{"formula": "amorphous GeSe (atomic ratio Ge:Se = 8:92)", "xc": "r2SCAN+rVV10", "remark": "a learned potential made the glass; its conductivities tend to be high", "minimum thermal conductivity κ_min at 300 K from the Cahill model [W/mK]": 0.23, "glass-limit thermal conductivity from Cahill's formula for T ≫ ΘD [W/mK]": 0.23, "longitudinal sound speed cL [km s⁻¹]": 1.98, "transverse elastic wave velocity [km s⁻¹]": 1.04}
{"formula": "PdCoSn6", "sg": "R-3, no. 148", "xc": "DFT-LDA", "remark": "doubtful: it includes the strain energy of another functional's geometry", "E_f [eV per atom]": -0.11}
{"formula": "Cu2NbGe", "sg": "P4/mmm, no. 123", "xc": "r2SCAN meta-GGA", "ħω_p [eV]": 4.45, "rms band velocity at the Fermi level [×10⁵ m/s]": 5.31, "ρ·λ [×10⁻¹⁶ Ω m²]": 13.8, "plasma frequency along the direction where it is lowest [eV]": 3.59, "largest principal plasma frequency [eV]": 4.82, "resistivity–mean free path product along the best axis [×10⁻¹⁶ Ω m²]": 11.6}
{"formula": "Fr2Rb3H5", "sg": "C2/m, no. 12", "xc": "r2SCAN+rVV10 shifted to the HSE06 gap", "refractive index at 589 nm approximately along c*": 1.75, "refractive index at 589 nm in a direction 4° from the a axis": 1.76, "refractive index at 589 nm for light polarized along b": 1.77}
{"formula": "LiNd2Si2", "sg": "P4/mbm", "xc": "r2SCAN meta-GGA", "bulk resistivity times mean free path along the axis where the product is largest [×10⁻¹⁶ Ω m²]": 40.8, "charge-current spin polarization Pj [%]": 27}
{"formula": "Ca2Ir3PdSn4", "sg": "P-4m2", "xc": "r2SCAN meta-GGA", "Fermi-level density of states [per eV per atom]": 0.65}
{"formula": "BaPb2S3", "sg": "P-3m1, no. 164", "xc": "PBE0", "calculated lowest direct bandgap [eV]": 2.365}
{"formula": "Ba2BiInSe5", "sg": "Cmc21, no. 36", "case": "geometry: r2SCAN-rVV10", "xc": "an optimally tuned hybrid with spin-orbit coupling", "calculated Eg^dir [eV]": 2.18}
{"formula": "MgCdTeSe", "sg": "Cc, no. 9", "xc": "r2SCAN+rVV10", "shear modulus [GPa]": 14.5, "E-modulus [GPa]": 39.3, "Poisson's coefficient ν": 0.36, "density [g/cm³]": 4.69, "bulk modulus B [GPa]": 45.8, "universal anisotropy": 1.1}
{"formula": "NaPd3Sn2", "sg": "P6mm, no. 183", "xc": "r2SCAN meta-GGA", "N_4d(EF) of Pd in states/(eV·Pd atom)": 0.46, "N_5s(EF) of Sn in states/(eV·Sn atom)": 0.049, "N_5p(EF) of Sn in states/(eV·Sn atom)": 0.65}
{"formula": "corundum Al2O3", "case": "interstitial Ga diffusion, 1+ charge state", "xc": "HSE06 hybrid DFT", "remark": "this method missed its lab check", "migration energy for three-dimensional diffusion [eV]": 1.83}
{"formula": "half-Heusler MgAuSn(110) slab", "xc": "r2SCAN meta-GGA", "workfunction [eV]": 4.37}
{"formula": "Rh2Zr2O7", "sg": "Fd-3m, no. 227", "xc": "r2SCAN meta-GGA", "E_f [eV per atom]": -2.37}
{"formula": "CaIrGaAl(11-20) slab", "sg": "R3m, no. 160", "case": "8.5 Å thick", "xc": "vdW-DF-cx", "average DOS within approximately ±0.2 eV of the Fermi level [states/eV per atom]": 0.711}
{"formula": "ordered Ti0.75Hf0.25Al2", "sg": "P3m1, no. 156", "xc": "HSE06 hybrid DFT", "remark": "doubtful: it includes the strain energy of another functional's geometry", "E_f [eV per atom]": -0.41}
{"formula": "Ru4Al3B2", "sg": "P4/mmm, no. 123", "xc": "r2SCAN meta-GGA", "bulk resistivity times mean free path along the axis where the product is largest [×10⁻¹⁶ Ω m²]": 31.5}